r2SCAN gives the Mössbauer signal from 121Sb nuclei in Pd₉AgSb₂ [P4/mmm] an isomeric shift of Sb referred to InSb of 0.56 mm/s, a Mössbauer quadrupole coupling of antimony of 1.10 mm/s, an antimony electric field gradient (Vzz) of -2.50 ×10²¹ V/m² and an EFG asymmetry parameter η at the Sb site of 0.00.
r2SCAN+rVV10 gives the 121Sb Mössbauer spectrum of RaInSb [Pnma] an isomeric shift of Sb referred to InSb of 0.50 mm/s, a Mössbauer quadrupole coupling of antimony of -12.41 mm/s, an antimony electric field gradient (Vzz) of 28.3 ×10²¹ V/m² and an EFG asymmetry parameter η at the Sb site of 0.32.
r2SCAN gives the Mössbauer signal from 121Sb nuclei in MnTi₂SbO₈ [Cmmm] an isomeric shift of Sb referred to InSb of 8.02 mm/s, a Mössbauer quadrupole coupling of antimony of 2.69 mm/s, an antimony electric field gradient (Vzz) of -6.14 ×10²¹ V/m² and an EFG asymmetry parameter η at the Sb site of 0.31.
r2SCAN predicts that the 121Sb Mössbauer spectrum of Rh4BiSb12 [Im-3] has an isomeric shift of Sb referred to InSb of -0.92 mm/s, a Mössbauer quadrupole coupling of antimony of 7.66 mm/s, an antimony electric field gradient (Vzz) of -17.5 ×10²¹ V/m² and an EFG asymmetry parameter η at the Sb site of 0.75.
r2SCAN predicts that the 121Sb Mössbauer spectrum of Sc6MnSb2 [P-62m] has an isomeric shift of Sb referred to InSb of 1.83 mm/s and an EFG asymmetry parameter η at the Sb site of 0.00.
r2SCAN+rVV10 predicts that the Mössbauer signal from 121Sb nuclei in K₂AgSbBr₆ [P2₁/c] has an isomeric shift of Sb referred to InSb of -9.50 mm/s, a Mössbauer quadrupole coupling of antimony of -0.51 mm/s, an antimony electric field gradient (Vzz) of 1.16 ×10²¹ V/m² and an EFG asymmetry parameter η at the Sb site of 0.47.
r2SCAN gives the Mössbauer signal from 121Sb nuclei in Mg₄SnSb [P4/mmm] an isomeric shift of Sb referred to InSb of 0.89 mm/s, a Mössbauer quadrupole coupling of antimony of 0.31 mm/s, an antimony electric field gradient (Vzz) of -0.70 ×10²¹ V/m² and an EFG asymmetry parameter η at the Sb site of 0.00.
r2SCAN+rVV10 gives the Mössbauer signal from 121Sb nuclei in Al₂SbTe₄ [P4/nnc] an isomeric shift of Sb referred to InSb of -5.91 mm/s, a Mössbauer quadrupole coupling of antimony of 10.49 mm/s, an antimony electric field gradient (Vzz) of -23.9 ×10²¹ V/m² and an EFG asymmetry parameter η at the Sb site of 0.00.